DFT results

Task: estimate the r2SCAN result for Na5Tm4Si4O16F (I-4).
Answer: m_e* (∥ ab) 0.49 m_0 and electron effective mass along the c axis 0.52 m_0

Task: estimate the r2SCAN result for Sc2(TeO3)3 (P21/c).
Answer: effective electron mass at 11° to the ab-plane normal 2.2 m_0 and electron effective mass at 11° from the a axis 3.9 m_0

Task: estimate the r2SCAN+U result for CuCoCrO4 (P4122).
Answer: m_e* (∥ ab) 6.5 m_0 and electron effective mass along the c axis 2.8 m_0

Task: estimate the r2SCAN result for CuCoSnS4 (Imma).
Answer: m_e*[010] 0.63 m_0, electron effective mass along [100] 0.72 m_0 and electron effective mass along the c axis 0.79 m_0